DFT results

DFT-PBEsol run on YAgTe2 (P-3m1, trigonal) finished: shear modulus (Hill average) = 22.80 GPa, Young's modulus (Hill average) = 60.47 GPa, elastic constant C11 = 86.32 GPa, elastic constant C12 = 41.12 GPa, elastic constant C13 = 42.48 GPa, elastic constant C33 = 97.80 GPa
PET-MAD-S 1.6 (machine-learned potential) run on ScSeF (P4/nmm, tetragonal) finished: shear modulus (Hill average) = 44.71 GPa, Young's modulus (Hill average) = 117.4 GPa, elastic constant C11 = 157.9 GPa, elastic constant C12 = 99.43 GPa, elastic constant C13 = 70.40 GPa, elastic constant C33 = 148.9 GPa